Calculated properties

| Compound | Space group | System | expt. | Functional | Remark | Result |
|---|---|---|---|---|---|---|
| bismuth scandium oxide (BiScO$_3$) | R3m | - | - | r2SCAN meta-GGA | - | occupation n_6s per Bi atom 1.7; Bi 6s-band center vs. VBM (occupied states) -8.11 eV; occupation n_6p per Bi atom 1.4; Bi 6p-band center vs. VBM (occupied states) -3.01 eV; occupation n_3d per Sc atom 1.2; Sc 3d-band center vs. VBM (occupied states) -2.54 eV |
| MoNiP$_2$ | P6$_3$/mmc | - | - | r2SCAN meta-GGA | - | plasma frequency ω$_p$ 3.40 eV; RMS Fermi velocity 4.78 ×10⁵ m/s; resistivity–mean free path product (ρλ) 20.8 ×10⁻¹⁶ Ω m²; smallest principal plasma frequency 3.34 eV; Drude plasma energy (maximum over directions) 3.51 eV; ρλ along the most favorable axis 20.1 ×10⁻¹⁶ Ω m² |
| MgZn$_2$Al$_6$ | C2/m | - | - | r2SCAN meta-GGA | - | width of the hyperbolic frequency range 0.00 eV; mean ε2 over 800–2500 nm (interband only, no Drude term) 61 |
| NiRh$_6$Zn | C2/m | - | - | r2SCAN meta-GGA | - | electric field gradient V$_{zz}$ at Ni -4.18 ×10²¹ V/m²; asymmetry parameter of the electric field gradient at Ni 0.00; absolute value of eQV_zz/h at the nickel nucleus 16.4 MHz; highest NQR transition frequency for Ni 8.19 MHz; electric field gradient V$_{zz}$ at Zn 0.18 ×10²¹ V/m²; asymmetry parameter of the electric field gradient at Zn 0.92 |
| AlInP$_2$ (100) (P-4m2) [zincblende (110)]/cadmium tin phosphide (110) (I-42d) heterointerface | - | - | - | r²SCAN+rVV10 | not checked against measurements | valence band step from CdSnP$_2$ to AlInP$_2$ -0.33 eV; conduction band step from CdSnP$_2$ to AlInP$_2$ 0.64 eV |
| Ca$_2$Pt$_3$Zn | R-3m | - | - | r2SCAN meta-GGA | - | D(E$_F$) with spin-orbit interaction 0.29 per eV per atom; spin-orbit-corrected cohesive energy E$_{coh}$ 4.47 eV/atom |
| C$_8$H$_8$EuNO$_9$ | P-1 | - | - | r²SCAN+rVV10 | - | shear modulus G 12.4 GPa; tensile modulus 32.7 GPa; Poisson's ratio (μ) 0.31; mass per unit volume 2.61 g/cc; bulk modulus 24.0 GPa; Ranganathan–Ostoja-Starzewski anisotropy index 5.7 |
| garnet-type Na$_3$Li$_3$Fe$_2$F$_{12}$ | - | - | - | r²SCAN+U | - | 11 component of the elastic stiffness tensor in Voigt notation 84.0 GPa; 12 component of the elastic stiffness tensor in Voigt notation 30.2 GPa; 44 component of the elastic stiffness tensor in Voigt notation 24.3 GPa |
| Ti$_3$CuO | Cmcm | - | - | r2SCAN meta-GGA | - | Ti 3d contribution to N(E$_F$) in states per eV per Ti atom 1.02; Cu 3d contribution to N(E$_F$) in states per eV per Cu atom 0.22; O 2p contribution to N(E$_F$) in states per eV per O atom 0.025 |
| Sr$_2$PbCl$_6$ | P4$_2$/mnm | - | - | r²SCAN+rVV10 | - | mean Bader charge on strontium atoms 1.64 e; mean Bader charge on lead atoms 1.37 e; mean Bader charge on chlorine atoms -0.78 e |
| Pd5Te | C2/m | (110) surface | - | r2SCAN meta-GGA | - | specific surface energy 1.10 J m-2 |
| calcium fluoride (111) covered by AgMg (110) | - | - | - | r²SCAN+rVV10 | - | interfacial separation 2.09 Å |
| BaIrPdGe$_2$ | I-4m2 | - | - | r2SCAN meta-GGA | - | imaginary part of the dielectric constant due to interband transitions at 3 eV 8.7; imaginary part of the dielectric constant due to interband transitions at 5 eV 6.6 |
| CaPdPtIn | F-43m | - | - | r2SCAN meta-GGA | - | imaginary part of the dielectric constant due to interband transitions at 0.5 eV 88; imaginary part of the dielectric constant due to interband transitions at 0.75 eV 61; imaginary part of the dielectric constant due to interband transitions at 1 eV 17; imaginary part of the dielectric constant due to interband transitions at 1.25 eV 11; imaginary part of the dielectric constant due to interband transitions at 1.5 eV 13; imaginary part of the dielectric constant due to interband transitions at 2 eV 7.0 |
| magnesium germanium diphosphide (MgGeP$_2$) | P-4m2 | - | - | r2SCAN meta-GGA | - | centroid of the Mg-projected phonon DOS 265 cm-1; centroid of the Ge-projected phonon DOS 184 cm-1; centroid of the P-projected phonon DOS 282 cm-1 |
| SrPtBr$_6$ | R-3 | in the SrNiBr$_6$ lattice | - | PET-OMat-S (machine-learned potential) | - | elastic stiffness c44 10.93 GPa; Poisson's ratio (Voigt–Reuss–Hill average) 0.371; polycrystalline P-wave velocity 2.747 km s⁻¹; polycrystalline shear wave velocity 1.243 km s⁻¹; θ$_D$^el 134.2 K |
| 15R-zinc monosulfide | - | - | ZnS (phase not stated): Debye temperature = 315 K (calorimetric, limit T to 0 K); ZnS (zincblende, F-43m): zone-centre LO phonon = 351 cm⁻¹ (Raman) | r2SCAN meta-GGA | - | max. phonon frequency 343 cm-1; highest Γ-point LO phonon wavenumber 343 cm-1; average phonon frequency 214 cm-1; Debye temperature from the mean phonon frequency 410 K; largest phonon DOS gap 66 cm-1; zero-point energy 39.8 meV/atom |
| MgGaAlTe$_2$Se$_2$ | C2 | - | - | r²SCAN+rVV10 | - | m$_e$* 0.35 m₀ |
| SrLaMgTaO$_6$ | Pc | F$_{O}$, on the 2a site, fractional coordinates 0.0, 0.48, 0.79 | - | DD-RSH-CAM | further charges may be stable | trap level E$_t$ − E$_v$ (+/0) 6.08 eV; trap depth E$_c$ − E$_t$ (+/0) 1.11 eV |
| NaPHSe$_3$ | C2/m | - | - | r2SCAN meta-GGA | - | energy separation between the two highest valence bands 0.07 eV |
| Pd$_5$BiTe | P4/mmm | - | - | r2SCAN meta-GGA | - | small-sphere absorption in water over the 400–700 nm range 21 μm²/μm³; small-sphere absorption in water over the 700–1350 nm range 6.1 μm²/μm³ |
| Ge$_3$Si$_6$C | Cm | - | - | BEEF-vdW | - | computed E$_{gap}$ 0.17 eV |
| La$_3$Pd$_8$Zn | R3m | - | - | r2SCAN meta-GGA | - | La 5d contribution to N(E$_F$) in states per eV per La atom 0.48; La 4f contribution to N(E$_F$) in states per eV per La atom 0.051; Pd 4d contribution to N(E$_F$) in states per eV per Pd atom 0.16; Zn 3d contribution to N(E$_F$) in states per eV per Zn atom 0.003 |
| ScMgIr$_2$ | P4/mmm | - | - | r2SCAN meta-GGA | - | Re ε$_r$ at 633 nm wavelength -1.0; imaginary part of the dielectric function at 633 nm 20 |
| PbSnS2 | P21/c | temperature: 600, bands: hse06, carriers: electrons, doping: 19 | - | r²SCAN's bands fitted to HSE06's (with spin-orbit coupling) | - | E$_{CBM}$ − E$_{VBM}$ of the bands used (HSE06+SOC) 1.20 eV |
| Mg15Sb | P-6m2 | - | - | r2SCAN meta-GGA | - | shear modulus G 19.9 GPa; tensile modulus 51.4 GPa; Poisson's ratio (μ) 0.29; mass per unit volume 2.23 g/cc; bulk modulus 41.4 GPa; Ranganathan–Ostoja-Starzewski anisotropy index 0.16 |
| RbSbS$_2$ | P-1 | Te$_{Sb}$, 2i position, fractional coordinates 0.28, 0.99, 0.59 | - | DD-RSH-CAM | - | trap level E$_t$ − E$_v$ (+/−) 1.77 eV; trap depth E$_c$ − E$_t$ (+/−) 1.50 eV |
| Pt3CuGa | C2/c | - | - | r2SCAN meta-GGA | - | reflectance at 450 nm 50 %; reflectance at 550 nm 57 %; reflectance at 633 nm 62 %; reflectance at 650 nm 63 % |
| cubic gallium monoarsenide | - | O$_{As}$–O$_{As}$ center | - | r2SCAN meta-GGA | the host may rearrange around O_As–O_As(0) | trap level E$_t$ − E$_v$ (2+/0) 0.04 eV |
| Ag5SeO6 | C2/m | - | - | r2SCAN meta-GGA | - | imaginary part of the dielectric constant due to interband transitions at 0.5 eV 16; imaginary part of the dielectric constant due to interband transitions at 0.75 eV 12; imaginary part of the dielectric constant due to interband transitions at 1 eV 4.8; imaginary part of the dielectric constant due to interband transitions at 1.25 eV 3.2; imaginary part of the dielectric constant due to interband transitions at 1.5 eV 2.5; imaginary part of the dielectric constant due to interband transitions at 2 eV 3.0 |
| Pb2Y2O7 | Fd-3m | - | - | r2SCAN meta-GGA | - | energy separation between the two highest valence bands 0.00 eV |
| HfPb$_2$ | Cmcm | - | - | r2SCAN meta-GGA | - | computed E$_{gap}$ 0.00 eV |